Calculated properties

Calculations on Sb3GaSe4Te2 (space group Cm) with r²SCAN+D3(BJ) yield a formation energy from the elements of -0.27 eV atom⁻¹.
Calculations on In2Te3 (space group P61) with r²SCAN+rVV10 yield a formation energy from the elements of -0.40 eV atom⁻¹. Measurements on In2Te3 (F-43m) find a formation enthalpy of -191.7 kJ/mol.
Calculations on Ni4PdPt4 (space group I4/mmm) with r²SCAN yield a formation energy from the elements of -0.06 eV atom⁻¹.
Calculations on Ca2Fe2Ge2N (space group C2/m) with r²SCAN yield a formation energy from the elements of -0.59 eV atom⁻¹.
With r²SCAN, we obtain for AgAuZnSiTe4 (space group I-4) a formation energy from the elements of -0.17 eV atom⁻¹.
Calculations on Pb2Be4O7 (space group P63mc) with r²SCAN yield a formation energy from the elements of -2.23 eV atom⁻¹.
With r²SCAN, we obtain for TiCrC2 (space group R-3m) a formation energy from the elements of -0.43 eV atom⁻¹.
Calculations on Cu3CdTi4O12 (space group Im-3) with r²SCAN+D4 yield a formation energy from the elements of -2.38 eV atom⁻¹.
With optB88-vdW, we obtain for ReW2S2Se4 (space group P3m1) (remark: doubtful: it includes the strain energy of another functional's geometry) a formation energy from the elements of -0.53 eV atom⁻¹.
Calculations on Ni13As2 (space group P-1) with r²SCAN yield a formation energy from the elements of -0.03 eV atom⁻¹.
With vdW-DF, we obtain for SrSnSe2 (space group Cm) a formation energy from the elements of -1.44 eV atom⁻¹.
Calculations on MnRhCoAl (space group F-43m) with LDA yield a formation energy from the elements of -0.41 eV atom⁻¹.
With r²SCAN, we obtain for HfNb3 (space group Fm-3m) a formation energy from the elements of 0.08 eV atom⁻¹.
Calculations on Ni6In5Sn (space group R32) with SevenNet-l3i5 (machine-learned potential) yield a formation energy from the elements of -0.07 eV atom⁻¹.
Calculations on RbPtPaSe3 (space group Cmcm) with r²SCAN+rVV10 yield a formation energy from the elements of -1.35 eV atom⁻¹.
Calculations on Sn3As4 (space group P-43m) with HSE06 yield a formation energy from the elements of -0.04 eV atom⁻¹.